Task: estimate the r²SCAN result for tetragonal Ba2HfO4 in I4/mmm (carriers: electrons, per-atom: 0.1).
Answer: r2SCAN superconducting transition temperature at a doping of 0.1 electrons per atom 5.0 K, anisotropic T_c at a doping of 0.1 electrons per atom (r2SCAN) 7.1 K, electron-phonon coupling strength calculated with r2SCAN for 0.1 added electrons per atom 0.76 and r2SCAN logarithmically averaged phonon energy ħω_log with 0.1 added electrons per atom 11.0 meV